DFT results

Calculations on 2H-SnS2 (space group P-3m1) (+2% biaxial strain in the (0001) plane, other dimensions held) with DFT (LDA) yield a hole effective mass mh* harmonically averaged over directions of 0.378 mₑ.

Calculations on Tb3AuSnS7 (space group P63) with r2SCAN, of the electrons alone, at long wavelengths yield an index of refraction (n) of 2.732 and a double refraction of 0.029.

With HSEsol, we obtain for AgSn2SbSe4 (space group C2/m) a volume of 24.6 Å3/atom.

With DFT-r2SCAN, we obtain for Rb4WRe2O12 (space group P-3m1) a high-frequency relative permittivity of 2.54, a min ω_opt(Γ) of -33 1/cm and a maximum phonon frequency ω_max at Γ (with NAC) of 1010 1/cm.

With GFN1-xTB (tight binding), we obtain for B2NAs (space group P-4m2) ((100) biaxial strain, ε∥ = +2%, ε⊥ = 0) a calculated direct gap Eg,dir of 2.004 eV.

With derived from perturbation theory for the dielectric response (r2SCAN), we obtain for Cu2ZrSeI4 (space group I4) a greatest of the three principal refractive indices of 3.02 and a maximum principal-axis Born charge Z* for Zr of 8.92 e.

With r2SCAN+rVV10, we obtain for W2SBr2 (space group Cmcm) an E_form of -0.55 eV atom⁻¹.

Calculations on zinc succinate (ZnH4C4O4) (space group C2) with DFT-PBE yield a magnetic moment per atom of 0.00 μ_B/atom.